Simulation summary

crystal, symmetry, theory, free-carrier plasma frequency [eV], rms Fermi velocity ⟨v_F²⟩^(1/2) [×10⁵ m/s], figure of merit ρ_0λ [×10⁻¹⁶ Ω m²], smallest principal plasma frequency [eV], largest principal plasma frequency [eV], ρλ along the most favorable axis [×10⁻¹⁶ Ω m²]
Y3IrIn3Ge2, "P-62m, no. 189", r2SCAN, 2.82, 5.38, 34.1, 2.66, 3.11, 24.8
Rh2ZnB, R3m, r2SCAN, 6.00, 6.08, 8.71, 5.96, 6.02, 7.84